DFT results

crystal & symmetry & method & remark & formation energy per atom [eV/atom] & lab value \\
\hline
monoclinic CuFeCm$_2$O$_6$ & No. 14 & r2SCAN+U & - & -2.47 & - \\
BaMgVF7 & P21/c & r2SCAN+U & - & -3.73 & - \\
orthorhombic ZrGe$_3$ & No. 63 & PBEsol+D3(BJ) & - & -0.55 & - \\
tetragonal Os$_4$BaB$_4$ & No. 86 & r²SCAN & - & -0.19 & - \\
brannerite-type V$_2$MnO$_6$ & - & r2SCAN+U & - & -2.33 & formation enthalpy -2.303 eV/atom (298 K, calorimetry) \\
W8Al3C & P422 & HSE06 & - & 0.33 & - \\
AlBr3 & P21/c & PBE+D3 & - & -1.05 & formation enthalpy -511.3 kJ/mol (monoclinic, 298 K) \\
monoclinic Zr$_3$Hf$_4$N$_8$ & No. 12 & r²SCAN & - & -1.91 & - \\
LiMg6Ga & Amm2 & r²SCAN & - & -0.05 & - \\
hexagonal GaCrMoC & No. 187 & r²SCAN & - & -0.13 & - \\
PuTiO3Cl & C2/m & r2SCAN+U & - & -3.25 & - \\
hexagonal AlBa$_3$N$_3$ & No. 176 & HSE06 & - & -0.69 & - \\
BaCd2P2 & P-3m1 & r2SCAN+rVV10 & - & -0.76 & - \\
Na3Mg2FeO6 & C2/m & r2SCAN+U & - & -2.07 & - \\
monoclinic CrCs$_3$S$_4$ & No. 8 & r2SCAN+rVV10 & - & -1.16 & - \\
tetragonal CoNi$_3$Mn & No. 107 & HSE06 & doubtful: it includes the strain energy of another functional's geometry & -0.16 & - \\
tetragonal Al$_4$YSr & No. 119 & PBEsol & - & -0.26 & - \\
LiPa2UO8 & F222 & r²SCAN & - & -3.58 & - \\
4Hc-TaSe$_2$ & - & vdW-DF2 & - & -0.72 & - \\
tetragonal Pd$_7$AsP$_2$ & No. 139 & r²SCAN & - & -0.40 & - \\
CH8BeF4LiNO & P21/c & r2SCAN+rVV10 & - & -1.55 & - \\
tetragonal BiBaSe$_2$F & No. 129 & MS2 & doubtful: it includes the strain energy of another functional's geometry & -1.80 & - \\
rocksalt GeTe & - & r²SCAN & - & 0.00 & GeTe (R3m): formation enthalpy -33.4 kJ/mol (298 K) \\
CsCeZnTe3 & Cmcm & r2SCAN+rVV10 & - & -1.31 & - \\